Q: What does r2SCAN give for FeSb₂O₆ (#162) (P-31m order with 67% unlike pairs)?
A: The magnetic moment per atom is 0.45 Bohr magnetons per atom.

Task: estimate the r2SCAN+rVV10 result for a-HfTaAlOx (Hf:Ta:Al = 77:17:6) (remark: a learned potential made the glass).
Answer: k_min(300 K) in the Cahill-Pohl model 0.89 W/mK, high-temperature limit of the Cahill-Pohl minimum thermal conductivity 0.98 W/mK, longitudinal acoustic (LA) sound velocity v_LA 4.55 km/s and shear wave velocity 2.41 km/s

Task: estimate the HSE06 result for a substitutional Cr impurity at the Cu site in Cu₂Al₂SeS₃ (#5).
Answer: ε(+/0) − E_v 0.95 eV, E_c − ε(+/0) 1.90 eV, ε(0/-) − E_v 2.83 eV and E_c − ε(0/-) 0.02 eV

Task: estimate the HSE06 result for C₁₇H₁₉NO₂ (#4).
Answer: calculated band gap E_g 3.78 eV